[MACE-MPA-0 (machine-learned potential)] Al2Hf3Mo (P-3m1): formation energy from the elements = -0.31 eV atom⁻¹
[PET-OMAD-S (machine-learned potential)] InLuSeTe (Cm): formation energy from the elements = -0.92 eV atom⁻¹
[RPA@r²SCAN] Y4NO3 (Pm-3m): formation energy from the elements = -2.79 eV atom⁻¹
[r²SCAN] AsGe3NaP2 (Pmc21): formation energy from the elements = -0.22 eV atom⁻¹
[r²SCAN] Au4CaLa (Imm2): formation energy from the elements = -0.82 eV atom⁻¹
[r²SCAN] silver indium ditelluride (AgInTe2) (R3m): formation energy from the elements = -0.31 eV atom⁻¹; vs experimental value: AgInTe2 (I-42d): formation enthalpy -123 kJ/mol
[r²SCAN] As2CaNi (Cmcm): formation energy from the elements = -0.77 eV atom⁻¹
[r²SCAN+rVV10] CuInSe5Sn2 (Cmc21): formation energy from the elements = -0.38 eV atom⁻¹
[LDA] chalcopyrite silver aluminum diselenide (I-42d): formation energy from the elements = -0.57 eV atom⁻¹
[r²SCAN+rVV10] I6PbPt (C2/m): formation energy from the elements = -0.31 eV atom⁻¹
[LDA] KLiSe (P4/nmm): formation energy from the elements = -1.36 eV atom⁻¹
[r²SCAN+rVV10] Bi2CNb2 (R-3m): formation energy from the elements = -0.34 eV atom⁻¹